Task: estimate the r2SCAN+rVV10 result for Rb2CdSnCl6 (R-3).
Answer: volume of the unit cell (hexagonal axes, 30 atoms) 890.7 Å³ and volume per atom 29.69 Å³

Q: What does PBEsol give for W<sub>8</sub>CoCuSi<sub>2</sub> (P422)?
A: The volume of the unit cell (12 atoms) is 169.9 Å³.

Task: estimate the MACE-MPA-0 (machine-learned potential) result for CsAgO<sub>2</sub> (C2/c).
Answer: volume of the unit cell (Z = 4) 413.3 Å³ and volume per atom 25.83 Å³

Q: What does MACE-MPA-0 (machine-learned potential) give for CaMgPt<sub>2</sub>Al<sub>2</sub> (P-3m1)?
A: The volume of the unit cell (6 atoms) is 116.5 Å³.

Task: estimate the PET-OMat-S+D3(BJ) (machine-learned potential) result for rubidium hexafluoronickelate(IV) (Fm-3m).
Answer: volume of the unit cell (36 atoms) 605.3 Å³

Task: estimate the r2SCAN result for Bi<sub>2</sub>InTaO<sub>7</sub> (Imma).
Answer: volume of the unit cell 606.3 Å³ and number of atoms in the cell 44

Q: What does r2SCAN give for CaHoCuSe<sub>2</sub>S (Cmcm)?
A: The volume of the unit cell (Z = 4) is 524.2 Å³.

Q: What does r2SCAN+rVV10 give for Ga<sub>2</sub>SbTe<sub>4</sub> (P4/nnc)?
A: The volume of the unit cell (28 atoms) is 902.4 Å³.